Crystal & Space group & System & Method & Result \\
\hline
K2NiO2 & I4/mmm & - & r²SCAN+U and HSE06 & low-frequency dielectric constant 6.0 \\
BaPtIn$_6$ & P4/mmm & - & r2SCAN & In 5p PDOS per atom integrated over occupied states 2.2; centroid of the occupied In 5p PDOS (E$_F$ = 0) -3.13 eV \\
Sc$_3$Pd$_2$Al$_3$Si & P$\bar{6}$2m & (10$\bar{1}$0) slab, 6.1-Å-thick slab & r2SCAN & surface energy σ 1.63 J m⁻² \\
Pd$_3$Pt$_4$In$_2$ & C2/m & - & r2SCAN & shear modulus μ 54.1 GPa; Young's modulus 149 GPa; Poisson's ratio ν 0.37; D$_{calc}$ 15.3 g/cm^3; bulk modulus 197 GPa; elastic anisotropy (universal index) 0.73 \\
Ni$_6$Zn$_2$C & Fm$\bar{3}$m & (111) slab, 8.3-Å-thick slab & r2SCAN & average nearest-neighbor distance 2.001 Å; distance between the top and bottom atomic planes of the slab 6.509 Å; shortest interatomic distance d$_{min}$ 1.831 Å \\
orthorhombic cobalt ditelluride & Pnnm & - & r²SCAN+rVV10 & max. atomic moment 1.15 Bohr magnetons; magnetisation μ$_{0M}$ 0.18 T; abs((N_↑ − N_↓)/(N_↑ + N_↓)) at E$_F$ 100 %; FM stabilisation energy against the most favourable competing order 86.6 meV per magnetic atom \\
Ba$_6$Bi$_2$AsN & P2$_1$/c & - & r²SCAN+rVV10 & electron m* (∥ b) 0.21 m_0; m$_e$* (17° from [100]) 0.43 m_0; electron effective mass at 17° from c* 0.52 m_0 \\
LaPd$_3$Bi$_3$ & P6$_3$/m & - & r²SCAN+rVV10 & lightness in the CIE L*a*b* color space 75; a* value 3; b* (CIELAB color) 2; C*$_{ab}$ 3 \\